r2SCAN+rVV10 gives Rb$_5$KAt$_6$ in C2/m a volume per atom of 51.1 A^3/atom.

r2SCAN predicts that Y$_3$GeS$_2$ in P$\bar{3}$m1 has a DOS at the Fermi level of 0.29 per eV per atom.

r2SCAN+rVV10 predicts that Ba$_3$V$_2$S$_7$ in P6$_3$ has a principal component of the electric field gradient at the barium site of -9.95 ×10²¹ V/m², an asymmetry parameter η of the Ba EFG tensor of 0.94, an absolute value of eQV_zz/h at the barium nucleus of 56.8 MHz and a highest zero-field quadrupole resonance frequency of the Ba nuclei of 32.3 MHz.

HSE06 predicts that Ga5AlN4P2 in R3 has a calculated minimum direct band gap of 1.426 eV.

vdW-DF2 predicts that AgBi in Pmma (lattice fixed to that of CuBi) has a density of states N(E) averaged over approximately E$_F$ ± 0.2 eV of 0.344 states/eV per atom.

r2SCAN gives Cs$_2$Rb$_2$TeSe in Imma (remark: doubtful: it includes the strain energy of another functional's geometry) a formation energy of -1.24 eV atom⁻¹.

optPBE-vdW gives PtPdHgIn in Pmmm a volume per atom of 18.4 A^3/atom.

r2SCAN gives a-Hf$_{0.67}$Al$_{0.23}$Mg$_{0.1}$O$_{1.785}$ (remark: a learned potential made the glass) a total dielectric constant (electronic + ionic) of 16.562.

r2SCAN+rVV10 predicts that a-Ag$_{20}$S$_{56}$Si$_{24}$ (remark: a learned potential made the glass) has a dens. of 3.47 g/cm^3.

r2SCAN gives Ca$_2$SiTe$_4$ in I$\bar{4}$2m a mean clamped-ion dielectric constant of 4.658 and a direction-averaged n(0) of 2.158.

r2SCAN predicts that ScW2Ge in P42/n has a mass per unit volume of 11.98 g/cm^3, a decomposition energy (negative if stable) of 392 meV per atom, an atomization energy per atom of 6.02 eV atom⁻¹ and a DOS(E$_F$) of 0.52 per eV per atom.

r2SCAN+rVV10 predicts that CoZr6Br15 in Im-3m has a shear modulus of elasticity of 22.4 GPa, an E of 55.0 GPa, a Poisson's ratio of 0.22, a mass per unit volume of 4.94 g/cm^3, a B of 33.3 GPa and a universal anisotropy factor A$_U$ of 0.07.